Simulation summary

We ran r2SCAN+DMFT at 600 K with a fixed double counting on Sr5Ti5O13 in P4/m (double counting: fixed, bands: r2scan, kelvin: 600) and found that its smaller of the magnetic-ion shares of the valence and conduction band edge states in DMFT, taken as 0 when no gap exists or a wide band sets it is 0.00 %.

When Ruddlesden-Popper Sr$_3$Mn$_2$O$_7$ is calculated with PBEsol+DMFT at 600 K, the smaller of the magnetic-ion shares of the valence and conduction band edge states in DMFT, taken as 0 when no gap exists or a wide band sets it is 59 % and the mean long-time local moment on manganese in dynamical mean-field theory is 2.93 μB.

We ran r2SCAN+DMFT at 600 K with a fixed double counting on Fe$_6$CoRh$_2$ in I4/mmm (double counting: fixed, bands: r2scan, kelvin: 600) and found that its smaller of the magnetic-ion shares of the valence and conduction band edge states in DMFT, taken as 0 when no gap exists or a wide band sets it is 0.00 % and its mean long-time local moment on iron in dynamical mean-field theory is 2.32 μB.

When KCo3Ru4O12 in Im-3 (double counting: fixed, kelvin: 600) is calculated with r2SCAN+DMFT at 600 K with a fixed double counting, the smaller of the magnetic-ion shares of the valence and conduction band edge states in DMFT, taken as 0 when no gap exists or a wide band sets it is 0.00 %.